{"compound": "Cu2WSe4", "space_group": "P-42m, no. 111", "method": "r2SCAN and r2SCAN+rVV10", "remark": "signs depend on the cell's orientation", "r41 Pockels coefficient [pm/V]": -1.51, "r63 Pockels coefficient [pm/V]": -0.73}
{"compound": "SrV2F12", "space_group": "P-4m2, no. 115", "method": "DFT-HSE06", "computed minimum vertical gap between the valence and conduction bands [eV]": 4.89, "computed E_g (with SOC) [eV]": 4.82}
{"compound": "La2Pd6B", "space_group": "P-3m1", "system": "(0001) surface, 15.9 Å film", "method": "DFT-r2SCAN", "⟨d_NN⟩ [Å]": 2.325, "vertical distance between the film's topmost and bottommost nuclei [Å]": 13.55, "smallest interatomic separation [Å]": 2.123}
{"compound": "AlTiN2", "space_group": "R-3m, no. 166", "method": "PBEsol+DMFT at 600 K, paramagnetic", "m*/m_DFT from DMFT": 1.27, "Sommerfeld coefficient γ per formula unit from DMFT [mJ/(mol K²)]": 3.8, "instantaneous on-site magnetic moment m_inst (DMFT) [Bohr magnetons]": 1.436, "long-time local moment from DMFT [Bohr magnetons]": 0.15, "paramagnetic DMFT band gap [eV]": 0.0}
{"compound": "Nb2V5O10", "space_group": "P-1", "method": "r2SCAN, by a search for non-collinear orders", "net moment μ_net with unconstrained spin directions [μB per formula unit]": 0.00}
{"compound": "Rb2TiSe3", "space_group": "P-1, no. 2", "method": "r2SCAN+rVV10 shifted to the HSE06 gap", "long-wavelength refractive index": 2.13, "electronic dielectric constant": 4.53, "n at 589 nm": 2.36, "birefringence in the long-wavelength limit": 0.226, "refractive-index anisotropy at 589 nm": 0.278, "direct absorption edge (α = 1 μm⁻¹) [eV]": 2.24}
{"compound": "V9O17", "space_group": "P-1", "method": "r2SCAN+U", "ΔG_OH* [eV]": 0.29, "oxygen evolution overpotential η [V]": 1.04, "free energy change from *OH to *O [eV]": 0.58, "unsigned offset of the step free energy ΔG(OH → O) from 1.6 eV [eV]": 1.02}
{"compound": "Na3YF8", "space_group": "Immm, no. 71", "method": "DFT-r2SCAN", "nearest-neighbour bond length d(Y–F) [Å]": 2.26, "nearest-neighbour bond length d(Na–F) [Å]": 2.36}
{"compound": "HgSnAs2", "space_group": "Cm, no. 8", "method": "DFT-r2SCAN", "remark": "doubtful", "near-Fermi-level density of states (DOS, window half-width ≈ 0.4 eV) [states/eV per atom]": 0.180}
{"compound": "AgMg(110) in contact with B-terminated Ta2B(001) (CuAl2 structure)", "method": "r2SCAN+rVV10", "work of separation W_sep [J m⁻²]": 2.63, "adhesion energy W_ad (capped at twice the metal's surface energy) [J m⁻²]": 2.18, "contact angle [degrees]": 0, "interlayer distance at the interface [Å]": 1.84}
{"compound": "CsKZrSe3", "space_group": "C2/c", "method": "r2SCAN+rVV10", "unsigned quadrupole coupling constant (QCC) of K [MHz]": 1.65, "frequency of the uppermost K NQR line [MHz]": 0.900, "electric field gradient (EFG) V_zz at zirconium nuclei [×10²¹ V/m²]": -3.91, "η_Q(Zr)": 0.43, "unsigned quadrupole coupling constant (QCC) of Zr [MHz]": 16.7, "frequency of the uppermost Zr NQR line [MHz]": 4.83}
{"compound": "Ca3Mo2O7", "space_group": "Cc, no. 9", "method": "r2SCAN+U shifted to the HSE06 gap", "n(589 nm) at 29° from the a axis": 3.21, "refractive index n_b at 589 nm": 2.29, "principal index of refraction at λ = 589 nm with vibration direction 29° from c": 2.53}
{"compound": "Fr2OsO2F4", "space_group": "C2/m", "method": "DFT-r2SCAN", "net magnetic moment μ [μB/atom]": 0.00}
{"compound": "Ta5Se2", "space_group": "I4/mmm, no. 139", "method": "r2SCAN+rVV10", "DOS(E_F) (with SOC) [per eV per atom]": 0.62}
{"compound": "Zn2NiTeO6", "space_group": "C2/c, no. 15", "method": "r2SCAN+U", "pressure derivative of the band gap [meV/GPa]": 31.7, "computed band-gap deformation potential dE_g/d ln V [eV]": -4.44, "computed volume deformation potential of the minimum direct band gap [eV]": -5.02, "logarithmic derivative of the magnetic moment with respect to volume": -0.03, "bulk modulus B [GPa]": 140}
{"compound": "Cmcm CaTi2O4(001) on P-31m BaSb2O6(11-20)", "method": "r2SCAN+rVV10", "remark": "this method failed a lab check: work of separation", "work of separation W_sep [J m⁻²]": 2.90}